Simulation summary

| formula | method | spin moment of Gd [μB] |
|---|---|---|
| C15 GdRh2 | LAK | 7.16 |